compound	space group	method	remark	result
orthorhombic Ge2SSeTe2	Imm2, no. 44	DFT (LDA)	-	cell volume 277.9 Å³; number of formula units Z 2
orthorhombic RbAg2NbS4	Ama2, no. 40	r2SCAN+rVV10	-	unit cell volume (Z = 4) 865.0 Å³
tetragonal barium iron tantalate	P4/mmm, no. 123	DFT-PBE	not the ground state	volume of the conventional unit cell (10 atoms) 138.9 Å³
orthorhombic Zr2CrHf2Mn	Cmcm, no. 63	DFT-PBEsol	-	unit cell volume (Z = 4) 431.5 Å³; volume per atom 17.98 Å³
CdIn4I6	P4/mnc	r2SCAN+rVV10	-	cell volume V (Z = 2) 781.7 Å³
tetragonal lutetium nickel borocarbide	I4/mmm, no. 139	DFT (r2SCAN)	-	volume of the unit cell 124.8 Å³; number of formula units Z 2
hexagonal Sc2HfO4S	P63/mmc, no. 194	DFT-PBE	-	conventional cell volume (16 atoms) 204.0 Å³; volume per atom 12.75 Å³
orthorhombic SrPb2Se3	Immm, no. 71	DFT-PBEsol	-	conventional cell volume 348.0 Å³; number of atoms in the cell 12; volume per atom 29.00 Å³